formula & space group & case & method & remark & result \\
\hline
Cs3Rb2KI6 & C2/m & - & r2SCAN+rVV10 shifted to the HSE06 gap & - & refractive index at long wavelengths 1.70; electronic permittivity 2.90; refractive index at 589 nm 1.74; birefringence at long wavelengths 0.003; birefringence at 589 nm 0.004; Abbe number 27 \\
tetragonal CuO6RaSi2 & I4/mmm, no. 139 & - & DFT (r2SCAN) & - & nearest neighbours (Si–O) 1.61 Å; nearest neighbours (Cu–O) 1.93 Å; nearest neighbours (Ra–O) 2.97 Å \\
interface between Au (111) and Sc2O3 (110) & - & - & r2SCAN+rVV10 & this method failed a lab check: a work of adhesion's change between two substrates & work of separation 0.91 J/m²; work of adhesion (at most twice the metal's surface energy) 0.91 J/m²; contact angle 105 degrees \\
orthorhombic Ca-Y-Rh-Zn compound CaYRh2Zn(1 0 1) & Imm2, no. 44 & outermost layer Zn, subsurface Y & DFT (r2SCAN) & - & work function 3.53 eV \\
rhombohedral rubidium sodium gallium chloride (RbNaGa2Cl8) & R-3, no. 148 & - & r2SCAN+rVV10 & - & electrons per atom (filled shells, Rb 4p) 6.0; band centre from the valence band top (filled shells, Rb 4p) -8.30 eV; electrons per atom (filled shells, Ga 4s) 0.8; band centre from the valence band top (filled shells, Ga 4s) -7.36 eV; electrons per atom (filled shells, Ga 4p) 1.5; electrons per atom (filled shells, Cl 3p) 5.5 \\
Y12Ni6Ga & Im-3 & - & DFT (r2SCAN) & - & nearest neighbours (Ni–Ni) 2.35 Å; nearest neighbours (Y–Ni) 2.67 Å; nearest neighbours (Y–Ga) 3.44 Å \\
triclinic C14H12BBrF4O2 & P-1, no. 2 & - & r2SCAN+rVV10 & - & volume 10.1 Å³/atom \\
TlPTeO5 & P-1 & - & DFT (r2SCAN) & - & energy above hull 0.0 meV/atom; cohesive energy 4.41 eV/atom; density 5.50 g/cm³; formation energy with spin-orbit coupling -1.633 eV/atom \\
La2MgZnS5 & Cmc21 & holes & r2SCAN + SOC & - & Seebeck coefficient at 900 K (doping 1e+18 per cm³) 692 μV/K; Seebeck coefficient at 900 K (doping 1e+19 per cm³) 495 μV/K; Seebeck coefficient at 900 K (doping 1e+20 per cm³) 302 μV/K; Seebeck coefficient at 900 K (doping 1e+21 per cm³) 131 μV/K \\
SrRu2Si2 & I4/mmm & 99Ru Mössbauer spectrum & DFT (r2SCAN) & - & isomer shift against Ru metal (Ru) -0.33 mm/s; quadrupole coupling (Ru) 0.71 mm/s; field gradient Vzz (Ru) 9.11 ×10²¹ V/m²; field gradient's asymmetry (Ru) 0.00 \\
tetragonal Ti-Rh-Cu compound Ti4Rh5Cu & P4/mmm, no. 123 & - & DFT (r2SCAN) & - & unscreened plasma energy of free electrons 3.83 eV; least unscreened plasma energy over polarisations 2.01 eV; lowest plasmon 11.14 eV; sunlight absorbed by an opaque piece 44 %; daylight through a 10 nm film 19 %; width of hyperbolic range 0.00 eV \\
TbRhIn & P-62m & - & DFT (r2SCAN) & - & nearest neighbours (Rh–In) 2.74 Å; nearest neighbours (Tb–Rh) 3.00 Å \\
orthorhombic zinc gallium aluminum oxide (ZnGaAlO4) & Imma, no. 74 & missing Zn atom (v_Zn) & hybrid DFT (HSE06) & further charges may be stable & transition level below conduction band (+4/+2) 4.49 eV \\
triclinic barium iron nitride (Ba3Fe3N5) & P-1, no. 2 & - & DFT (r2SCAN) & - & shear modulus 34 GPa; Young's modulus 88 GPa \\
KNaB2Cl8 & R-3 & - & r2SCAN+rVV10 & - & electron mass (in the ab plane) 1.1 m_e; electron mass (along c) 2.3 m_e \\
monoclinic La-Co-Cu compound LaCoCu & P21/c, no. 14 & - & DFT (r2SCAN) & - & net magnetic moment 0.00 μB/atom \\